[r2SCAN+rVV10] Al0.78Ti0.22O1.61 glass (remark: a learned potential made the glass; this method failed its lab check; its conductivities tend to be low): κ at 300 K in the Allen-Feldman model = 1.42 W/m·K, thermal diffusivity D at T = 300 K = 0.565 mm²/s
[r2SCAN+rVV10] Ga0.47In0.29Sn0.24O1.62 glass (remark: a learned potential made the glass; this method failed its lab check; its conductivities tend to be low): κ at 300 K in the Allen-Feldman model = 0.830 W/m·K, thermal diffusivity D at T = 300 K = 0.326 mm²/s
[r2SCAN+rVV10] As10Sb21Se69 glass (remark: a learned potential made the glass; this method failed its lab check; its conductivities tend to be low): κ at 300 K in the Allen-Feldman model = 0.156 W/m·K, thermal diffusivity D at T = 300 K = 0.117 mm²/s
[r2SCAN+rVV10] Al0.41La0.3Y0.21Hf0.08O1.54 glass (remark: a learned potential made the glass; this method failed its lab check; its conductivities tend to be low): κ at 300 K in the Allen-Feldman model = 0.800 W/m·K, thermal diffusivity D at T = 300 K = 0.355 mm²/s